[r2SCAN] BaNi2P4 (Fddd): avg. Bader charge (Ba) = 1.34 e, avg. Bader charge (Ni) = 0.08 e, avg. Bader charge (P) = -0.37 e
[r2SCAN] Ta-V-Mn compound Ta5VMn4 (P4/mmm): avg. Bader charge (Ta) = 0.53 e, avg. Bader charge (V) = 0.31 e, avg. Bader charge (Mn) = -0.74 e